Calculated properties

orthorhombic Sr₃P₄ (Fdd2); r2SCAN; shear modulus: 29 GPa; Young modulus: 72 GPa
cubic In₂Mn₂O₇ (Fd-3m), temperature: 300, mass of: In, mass: 29.0; Boltzmann equation in r2SCAN, with In's mass set to 29; average phonon linewidth-to-frequency ratio at room temperature from the r2SCAN Boltzmann transport equation with the mass of one element modified: 4.88 %; share of κ_lat due to interband phonon tunnelling at room temperature (r2SCAN, Boltzmann equation, mass substitution on one element): 21.57 %; four-phonon contribution to the total scattering rate of heat-carrying phonons at room temperature with one element's mass modified (BTE, r2SCAN): 11.6 %; κ-weighted median phonon MFP at room temperature with mass substitution on one element (Boltzmann transport, r2SCAN meta-GGA): 40.7 nm
trigonal Ta₂Ni₄O₉ (P-3c1); PBEsol+DMFT at 600 K; percentage of magnetic-ion-derived states at the poorer edge of the DMFT gap Eg, reported as 0 if Eg is zero or set by a wide band: 11 %
kesterite SnZnAg₂Te₄; r2SCAN; conduction band edge slope dE_c/dT at room temperature with fixed lattice parameters: -0.15 meV/K; ZPR_c at fixed lattice constants: -12 meV; phonon-induced CBM shift at room temperature in a fixed cell: -50 meV